{"formula": "D03 YMg₃", "sg": "Fm3̄m", "xc": "DFT-PBE", "total spin moment [μB/formula unit]": 0.00}
{"formula": "SrAg₃Pd₄O₁₂ (strontium silver palladium oxide)", "sg": "Im3̄", "xc": "DFT-r2SCAN", "total spin moment [μB/formula unit]": 0.54}